Compound & Symmetry & Functional & Remark & Result \\
\hline
NH$_4$BePO$_4$ & No. 33 & r²SCAN & - & refractive index for light polarized along the a axis 1.584; refractive index for light polarized along the b axis 1.563; n$_c$ 1.568 \\
Bi(01-12)/monolayer BiOCl & - & r2SCAN+rVV10 & - & unrelaxed work of separation W$_{sep}$ 0.248 J m-2; contact work function 4.238 eV \\
K$_2$ReBr$_2$Cl$_4$ & No. 12 & HSE & - & calculated band gap 2.86 eV \\
Ca$_3$InAs$_2$N & No. 71 & r2SCAN + spin-orbit coupling & The undoped crystal's own electrons and holes change the coefficient by 10 μV/K or more up to 10¹⁹ per cm³ at 300 K, up to 10²⁰ at 600 K and up to 10²⁰ at 900 K, and the second set's often at heavier doping and lower temperature too. Those values, of which some even have their sign reversed, hang on the gap, and on giving electrons and holes the same relaxation time. r2SCAN usually makes a gap too narrow. HSE06 gives these bands a gap of 0.02 eV & thermoelectric power of the undoped crystal parallel to the a axis at 300 K 94 uV/K; thermoelectric power of the undoped crystal parallel to the a axis at 600 K 1 uV/K; thermoelectric power of the undoped crystal parallel to the a axis at 900 K -40 uV/K; Seebeck coefficient along b at zero doping and T = 300 K -127 uV/K; Seebeck coefficient along b at zero doping and T = 600 K -138 uV/K; Seebeck coefficient along b at zero doping and T = 900 K -140 uV/K \\
Y2Ga2AlN5 & R-3m & r²SCAN & without LO-TO splitting & highest optical phonon frequency at Γ 679 1/cm \\
X2-Er2SiO5 & C2/c & r²SCAN & - & minimum silicon–oxygen bond distance d$_{min}$ 1.61 Å; minimum erbium–oxygen bond distance d$_{min}$ 2.17 Å \\
Ta$_2$Nb$_2$CN & No. 156 & GGA-PBEsol & - & electronic DOS in a window of about ±0.2 eV centered on the Fermi energy 0.379 states/eV per atom; G$_H$ 126.8 GPa; Hill-averaged Young's modulus 327.3 GPa; elastic stiffness coefficient c$_{11}$ 458.4 GPa; elastic stiffness coefficient c$_{12}$ 152.6 GPa; elastic stiffness coefficient c$_{13}$ 166.8 GPa \\
Zr$_5$Zn$_4$Si$_4$ & No. 87 & r²SCAN & - & occupation n_4d per Zr atom 3.3; occupied Zr 4d band centre relative to E$_F$ -2.05 eV; occupation n_3d per Zn atom 9.9; occupied Zn 3d band centre relative to E$_F$ -7.96 eV; occupation n_3p per Si atom 3.3; occupied Si 3p band centre relative to E$_F$ -3.36 eV \\